Simulation summary

When Hf$_2$GeC (P4/mmm) is calculated with PET-OMAD-S (machine-learned potential) (remark: doubtful: the cell and its end members may not have kept one structure), the HfC–HfGe mixing energy (Fm$\bar{3}$m endmembers as reference) is 464.9 meV per atom.